First-principles data

ZrMg$_{14}$Y (P-6m2)
functional: r²SCAN
electric field gradient (EFG) V$_{zz}$ at yttrium nuclei: 5.90 ×10²¹ V/m²
EFG asymmetry parameter η at the Y site: 0.00
electric field gradient (EFG) V$_{zz}$ at zirconium nuclei: 4.63 ×10²¹ V/m²
EFG asymmetry parameter η at the Zr site: 0.00
Zr NQCC (absolute value): 19.7 MHz
highest-frequency Zr NQR line: 5.91 MHz

InSrF$_5$ (C2/c), electron transport
functional: HSE06 + spin-orbit coupling
maximum S²σ/τ at 300 K: 3.2 ×10¹⁰ W/(m K² s)
maximum S²σ/τ at 600 K: 8.9 ×10¹⁰ W/(m K² s)
maximum S²σ/τ at 900 K: 16 ×10¹⁰ W/(m K² s)

SnSO4 (Pnma)
functional: r2SCAN and r2SCAN+rVV10
high-frequency dielectric constant: 3.40
ionic dielectric constant: 11.5
refraction index: 1.84
birefringence δ: 0.069
below-bandgap Fresnel reflectance: 0.088
electronic part of the polarisability (α$_{el}$): 8.78 Å³ per formula unit

AlRuMg (Pmmm)
functional: HISS
magnetic moment: 0.15 μB/atom

RbBrF6 (R-3)
functional: r2SCAN + spin-orbit coupling
energy separation of the spin-split valence bands: 0.00 meV
α (VB spin splitting): 0.00 eV Å
conduction-band spin splitting: 0.00 meV
conduction-band spin-splitting constant α: 0.00 eV Å

Ca2CuZn3 (R-3m)
functional: GGA-PBEsol
ab-plane ρ × λ: 9.873 10⁻¹⁶ Ω m²
c-axis resistivity scaling figure of merit (ρ$_{0λ}$): 13.58 10⁻¹⁶ Ω m²
VRH Poisson's ratio: 0.281
longitudinal sound velocity v$_l$ (polycrystalline): 4.421 km s⁻¹
shear sound speed (polycrystalline): 2.441 km s⁻¹
Debye temperature from elastic constants: 306.5 K

AuLi$_3$O$_3$ (P4$_2$/mnm)
functional: r²SCAN
highest polar longitudinal optical phonon frequency: 686 cm-1

SnGaPdIrSr (P4/nmm)
functional: r²SCAN
5d orbital population per Ir atom (occupied states): 8.3
centre of gravity of the occupied Ir 5d states with respect to the Fermi energy: -2.48 eV
4d orbital population per Pd atom (occupied states): 9.4
centre of gravity of the occupied Pd 4d states with respect to the Fermi energy: -3.15 eV
4s orbital population per Ga atom (occupied states): 1.3
centre of gravity of the occupied Ga 4s states with respect to the Fermi energy: -6.62 eV

CdCu$_2$GeSe$_2$S$_2$ (C2)
functional: AMSET without the carriers' screening of phonons (r2SCAN's bands fitted to HSE06's, with spin-orbit coupling)
fraction of hole scattering due to polar phonons in the pure crystal at 600 K: 95 %
p-type power factor anisotropy at 600 K (AMSET, best-axis peak over worst-axis value at the same doping): 1.3
AMSET best-axis power factor S²σ at optimal hole doping at 600 K: 30.6 μW/(cm K²)
AMSET-predicted p-type electrical conductivity at a carrier density of 10¹⁹ cm⁻³ and T = 600 K: 37 S/cm
hole drift mobility μ computed using AMSET at a carrier density of 10¹⁹ cm⁻³ and 600 K: 23 cm²/Vs

NaVSe2 (R-3m)
functional: r2SCAN+U
remark: without LO-TO splitting
highest phonon wavenumber at q = 0 (without LO–TO splitting): 285 cm-1

ZnPtLa (P6$_3$/mmc)
functional: SevenNet-l3i5 (machine-learned potential)
remark: doubtful: it relaxed to a cell whose proportions differ from the given one's by over 8%
lowest optical phonon frequency at Γ (imaginary shown as negative): 41.99 cm-1

GaB$_3$N$_4$ (Imm2), pressure: 4 GPa
functional: rev-vdW-DF2
volume per atom: 9.6 Å³/atom